Computed values

Within CHGNet 0.3.0+D3(BJ) (machine-learned potential), C<sub>2</sub>H<sub>2</sub>N<sub>2</sub>S<sub>2</sub> (Pbca) (at 4.5 GPa) (remark: without LO-TO splitting) is found to have a top optical phonon of 2916 cm-1.